## LiV4O10 (space group P1)
r2SCAN+U results
number of 3d electrons per vanadium atom in filled states: 2.9
vanadium 3d band centre (filled states only, valence band top at zero): -4.55 eV
number of 2p electrons per oxygen atom in filled states: 4.7
oxygen 2p band centre (filled states only, valence band top at zero): -3.87 eV

## Li4MgGe2S7 (space group Cc)
DFT-r2SCAN results
calculated E_g (direct): 3.26 eV

## ordered Hf0.5Ti0.5N (space group P4/mmm)
DFT-r2SCAN results
plasma energy ħω_p along a: 7.9 eV
plasma energy along the c axis: 7.9 eV

## Hg2As3Br (space group C2/c)
DFT-HSE06 results
remark: doubtful: it includes the strain energy of another functional's geometry
E_f: -0.23 eV/atom

## Ca2Pd3Sb (space group R-3m)
DFT-r2SCAN results
Ca 3d projected DOS at the Fermi level (states/eV per Ca atom): 0.36
Pd 4d projected DOS at the Fermi level (states/eV per Pd atom): 0.17
Sb 5s projected DOS at the Fermi level (states/eV per Sb atom): 0.070
Sb 5p projected DOS at the Fermi level (states/eV per Sb atom): 0.28

## HfZrO (space group P3m1)
OFR2 results
D(E) averaged from about 0.2 eV below to about 0.2 eV above E_F: 0.267 states/eV per atom
average electron speed at the Fermi level: 5.746 10⁵ m/s

## MgAg8Ga6 (space group R-3)
DFT-r2SCAN results
unscreened Drude plasma energy: 5.41 eV
minimum Drude plasma frequency over polarization directions: 5.18 eV
first (lowest) plasmon energy: 10.24 eV
plasmonic quality factor −ε_1/ε_2 at 633 nm: 1.2
solar absorptivity of the opaque material: 21 %
VLT (10 nm film): 20 %

## AgAl4 (space group I4/mmm)
DFT-r2SCAN results
free-carrier plasma frequency: 9.09 eV
RMS Fermi velocity: 12.4 ×10⁵ m/s
ρ_0 × λ: 7.75 ×10⁻¹⁶ Ω m²
minimum unscreened plasma frequency: 7.35 eV
max. plasma freq.: 9.85 eV
ρλ product along the best axis: 6.80 ×10⁻¹⁶ Ω m²

## Fm-3m SnF3(110) on F-43m InAs(110), fit 2
r2SCAN+rVV10 results
W_sep: 0.347 J m-2
d_min (film–substrate): 2.31 Å
interface dipole potential: 0.161 eV

## CuI (space group P4/nmm)
DFT-HSE06 results
calculated VBM–CBM gap: 2.91 eV
measured: CuI (sphalerite, F-43m): band gap 3.06 eV (298 K)

## Ag5Al4 (space group I4/mmm)
DFT-r2SCAN results
imaginary dielectric function ε_2 (interband only) at 3 eV: 11
imaginary dielectric function ε_2 (interband only) at 5 eV: 3.2

## a-Hf0.64Ti0.36O2
r2SCAN+rVV10 results
remark: a learned potential made the glass; this method failed its lab check; its conductivities tend to be low
thermal conductivity (Allen-Feldman, 100 K): 0.386 W/m-K
thermal conductivity (Allen-Feldman, 150 K): 0.557 W/m-K
thermal conductivity (Allen-Feldman, 200 K): 0.693 W/m-K
thermal conductivity (Allen-Feldman, 250 K): 0.794 W/m-K
thermal conductivity (Allen-Feldman, 400 K): 0.961 W/m-K
thermal conductivity (Allen-Feldman, 500 K): 1.01 W/m-K

## Tl2Pt2O7 (space group Fd-3m), holes
HSE06 + SOC results
Seebeck coefficient at 600 K and a carrier concentration of 1e+18 cm⁻³: 627 μV/K
Seebeck coefficient at 600 K and a carrier concentration of 1e+19 cm⁻³: 429 μV/K
Seebeck coefficient at 600 K and a carrier concentration of 1e+20 cm⁻³: 238 μV/K
Seebeck coefficient at 600 K and a carrier concentration of 1e+21 cm⁻³: 94 μV/K

## Ta2Sb2S7 (space group Imm2), calculated at 600 K
r2SCAN+rVV10 results
phonon thermal conductivity along the a axis: 2.9 W/m-K
κ_L,b: 1.0 W/m-K
κ_L along c: 0.45 W/m-K

## ordered Hf1.5Zr0.5Mn (space group P4/mmm)
DFT-r2SCAN results
magnitude of the spin contribution to the manganese magnetic moment in the presence of SOC: 3.53 Bohr magnetons

## CoIr5 (space group C2/m)
r2SCAN + SOC results
MAE density: 2.03 MJ/m³
magnetocrystalline anisotropy energy: 1.0 meV per magnetic atom

## Sr3Sn2O7 (space group Cmcm), (001)-oriented surface, terminated by half a layer of O, with Sr3Sn2O3 beneath, from the bulk band edges
DFT-HSE06 results
E_vac − E_CBM: 3.33 eV

## Cs2CaCu3F12 (space group R-3m)
DFT-r2SCAN results
closest Cu–F contact distance: 1.88 Å
closest Ca–F contact distance: 2.25 Å
closest Cs–F contact distance: 3.09 Å

## Bi24TiSb7Te48 (space group Cm)
r2SCAN+rVV10 results
remark: the magnetic order is undecided
magnetic moment per atom: 0.01 μB per atom

## Y3Mg3PdPtCu (space group P-6)
DFT-r2SCAN results
absorption cross section per particle volume (C_abs/V) for a small sphere immersed in water, 400 to 700 nm: 24 μm²/μm³
absorption cross section per particle volume (C_abs/V) for a small sphere immersed in water, 700 to 1350 nm: 5.7 μm²/μm³

## Hg2Zn2O2(SeO4)2·H2O (space group Pbcm)
DFT-r2SCAN results
hole mass along the a-axis: 2.9 m0
hole effective mass along the c axis: 6.2 m0
b-axis hole mass m_h,b: 10 m0

## HgBeTe2 (space group I-42d)
HSE06 + SOC results
intrinsic S at 900 K: -171 μV/K

## Nb4H3S8 (space group P-6m2)
r2SCAN+rVV10 results
magnetic moment per atom: 0.00 μB per atom

## LaAgOSe (space group P4/nmm), (100) surface, 10.2 Å film
DFT (LDA) results
calculated direct band gap: 0.721 eV

## Hf4SnC2S (space group P-6m2), tin-119 Mössbauer spectra
DFT-r2SCAN results
Sn IS vs. CaSnO3 or SnO2: 2.02 mm/s
nuclear quadrupole splitting of Sn: 2.33 mm/s
V_zz(Sn): -28.1 ×10²¹ V/m²
EFG asymmetry parameter η at the Sn site: 0.00

## NaScCdF6 (space group P3)
DFT-r2SCAN results
lowest zone-center optical phonon frequency (negative if imaginary): 37.62 cm-1

## Pr2SiO4(CN2) (space group P-1)
DFT-r2SCAN results
m_e* (19° from [100]): 1.1 m0
m_e* at 21° from [1−1−1]: 1.6 m0
m_e* at 20° from [01−1]: 2.4 m0

## ordered Ga0.75Al0.25P0.25As0.75 (space group R3m)
DFT-HSE06 results
atomic volume: 22.3 Å^3/atom

## Y9Mg4Ir (space group P63/mmc)
DFT-r2SCAN results
Y 4d projected DOS at the Fermi level (states/eV per Y atom): 0.82
Ir 5d projected DOS at the Fermi level (states/eV per Ir atom): 0.14

## ScPtZn (space group Cmcm), dilute limit of Fe doping
DFT-r2SCAN results
remark: it replaces Zn
enthalpy of solution at saturation: 0.65 eV
misfit volume ΔV: -0.2 Å³ per solute atom
magnetic moment of the solute atom: 3.1 Bohr magnetons

## ordered Mg0.5Hg0.5Se0.25Te0.75 (space group P3m1)
DFT-PBEsol results
remark: without LO-TO splitting
maximum zone-center phonon frequency (no LO-TO splitting): 267 cm-1

## YAl2CNO (space group R-3m)
MACE-MPA-0 (machine-learned potential) results
G_VRH: 104.1 GPa
E_Hill: 253.4 GPa
elastic constant C11: 293.8 GPa
elastic constant C12: 99.12 GPa
elastic constant C13: 72.23 GPa
elastic constant C33: 272.3 GPa